Simulation summary

- tetragonal Rb₄CdV₅O₁₅Cl (P4): r²SCAN elastic stiffness constant C11 107 GPa, elastic stiffness constant C12 50.0 GPa, elastic stiffness constant C13 25.2 GPa, elastic stiffness constant C33 29.3 GPa, elastic stiffness constant C44 16.0 GPa, elastic stiffness constant C66 29.6 GPa
- orthorhombic Ca₂RhIrN₂ (Pmmm): r²SCAN elastic stiffness constant C44 40.2 GPa, elastic stiffness constant C55 37.2 GPa, elastic stiffness constant C66 31.4 GPa
- monoclinic tellurium dioxide (TeO₂) (C2/c): r2SCAN+rVV10 elastic stiffness constant C11 86.3 GPa, elastic stiffness constant C12 20.4 GPa, elastic stiffness constant C13 21.6 GPa, elastic stiffness constant C22 32.9 GPa, elastic stiffness constant C23 15.8 GPa, elastic stiffness constant C33 174 GPa
- Hf2TiAuC (P4/mmm): r²SCAN elastic stiffness constant C11 380 GPa, elastic stiffness constant C12 76.7 GPa, elastic stiffness constant C13 77.6 GPa, elastic stiffness constant C33 369 GPa, elastic stiffness constant C44 98.4 GPa, elastic stiffness constant C66 98.8 GPa
- Tm(OH)2Cl (Pnma): r2SCAN+rVV10 elastic stiffness constant C11 99.8 GPa, elastic stiffness constant C12 44.1 GPa, elastic stiffness constant C13 20.4 GPa, elastic stiffness constant C22 170 GPa, elastic stiffness constant C23 57.6 GPa, elastic stiffness constant C33 115 GPa
- monoclinic NHS₂O₄F₂ (P2₁): r2SCAN+rVV10 elastic stiffness constant C46 -2.5 GPa
- trigonal Ta₄Au₂CN (P3̄m1): r²SCAN elastic stiffness constant C11 354 GPa, elastic stiffness constant C12 156 GPa, elastic stiffness constant C13 183 GPa, elastic stiffness constant C33 379 GPa, elastic stiffness constant C44 93.7 GPa, elastic stiffness constant C14 -2.4 GPa
- Pd6GaSn (P4/mmm): r²SCAN elastic stiffness constant C11 203 GPa, elastic stiffness constant C12 152 GPa, elastic stiffness constant C13 158 GPa, elastic stiffness constant C33 200 GPa, elastic stiffness constant C44 72.8 GPa, elastic stiffness constant C66 67.9 GPa
- orthorhombic HfZrP (Pnma): r²SCAN elastic stiffness constant C11 254 GPa, elastic stiffness constant C12 122 GPa, elastic stiffness constant C13 40.6 GPa, elastic stiffness constant C22 238 GPa, elastic stiffness constant C23 127 GPa, elastic stiffness constant C33 199 GPa
- monoclinic Ca₂BN (C2/m): r2SCAN+rVV10 elastic stiffness constant C46 2.1 GPa
- Y5AgSi2 (I4/mcm): r²SCAN elastic stiffness constant C11 127 GPa, elastic stiffness constant C12 32.3 GPa, elastic stiffness constant C13 43.6 GPa, elastic stiffness constant C33 102 GPa, elastic stiffness constant C44 24.3 GPa, elastic stiffness constant C66 36.2 GPa
- Mn2Pd3Cu2 (C2/m): r²SCAN elastic stiffness constant C44 68.5 GPa, elastic stiffness constant C55 47.0 GPa, elastic stiffness constant C66 73.8 GPa, elastic stiffness constant C15 -33.0 GPa, elastic stiffness constant C25 4.1 GPa, elastic stiffness constant C35 29.9 GPa
- rhombohedral Ba₂AgN (R3m): r2SCAN+rVV10 elastic stiffness constant C11 46.4 GPa, elastic stiffness constant C12 30.2 GPa, elastic stiffness constant C13 22.6 GPa, elastic stiffness constant C33 69.6 GPa, elastic stiffness constant C44 18.3 GPa, elastic stiffness constant C14 0.0 GPa
- Ca2ZnSi2 (C2/m): r²SCAN elastic stiffness constant C11 100 GPa, elastic stiffness constant C12 25.2 GPa, elastic stiffness constant C13 32.7 GPa, elastic stiffness constant C22 129 GPa, elastic stiffness constant C23 32.0 GPa, elastic stiffness constant C33 114 GPa
- Sr2MnNbO6 (I4/m): r2SCAN+U elastic stiffness constant C11 294 GPa, elastic stiffness constant C12 94.3 GPa, elastic stiffness constant C13 105 GPa, elastic stiffness constant C33 224 GPa, elastic stiffness constant C44 70.2 GPa, elastic stiffness constant C66 98.3 GPa
- orthorhombic Mn₂SiB₂ (Cmmm): r²SCAN elastic stiffness constant C11 387 GPa, elastic stiffness constant C12 125 GPa, elastic stiffness constant C13 94.0 GPa, elastic stiffness constant C22 484 GPa, elastic stiffness constant C23 94.2 GPa, elastic stiffness constant C33 204 GPa
- monoclinic NaVO₂F₂ (P2₁): r²SCAN elastic stiffness constant C44 9.1 GPa, elastic stiffness constant C55 12.4 GPa, elastic stiffness constant C66 49.0 GPa, elastic stiffness constant C15 5.4 GPa, elastic stiffness constant C25 3.9 GPa, elastic stiffness constant C35 -10.3 GPa
- tetragonal VCrMn (P4mm): r²SCAN elastic stiffness constant C11 222 GPa, elastic stiffness constant C12 41.0 GPa, elastic stiffness constant C13 26.9 GPa, elastic stiffness constant C33 262 GPa, elastic stiffness constant C44 77.5 GPa, elastic stiffness constant C66 82.6 GPa
- monoclinic Ba₂Mn(BO₃)₂ (C2/m): r2SCAN+U elastic stiffness constant C44 16.1 GPa, elastic stiffness constant C55 26.2 GPa, elastic stiffness constant C66 58.9 GPa, elastic stiffness constant C15 10.0 GPa, elastic stiffness constant C25 4.0 GPa, elastic stiffness constant C35 2.3 GPa
- Cr2TeSe2 (Immm): r²SCAN elastic stiffness constant C44 18.0 GPa, elastic stiffness constant C55 46.8 GPa, elastic stiffness constant C66 30.8 GPa
- orthorhombic La₂PtCu₃ (Pmm2): r²SCAN elastic stiffness constant C11 97.2 GPa, elastic stiffness constant C12 60.0 GPa, elastic stiffness constant C13 57.8 GPa, elastic stiffness constant C22 119 GPa, elastic stiffness constant C23 99.0 GPa, elastic stiffness constant C33 123 GPa
- monoclinic W₂SeS₃ (Pm): r2SCAN+rVV10 elastic stiffness constant C11 241 GPa, elastic stiffness constant C12 54.6 GPa, elastic stiffness constant C13 12.8 GPa, elastic stiffness constant C22 242 GPa, elastic stiffness constant C23 12.4 GPa, elastic stiffness constant C33 43.8 GPa
- MgIn6Ga (P4/mmm): r²SCAN elastic stiffness constant C11 57.9 GPa, elastic stiffness constant C12 36.1 GPa, elastic stiffness constant C13 41.4 GPa, elastic stiffness constant C33 50.9 GPa, elastic stiffness constant C44 8.0 GPa, elastic stiffness constant C66 10.7 GPa
- tetragonal ZnAlSn (P4/nmm): r²SCAN elastic stiffness constant C11 90.1 GPa, elastic stiffness constant C12 61.2 GPa, elastic stiffness constant C13 51.0 GPa, elastic stiffness constant C33 90.2 GPa, elastic stiffness constant C44 13.2 GPa, elastic stiffness constant C66 21.8 GPa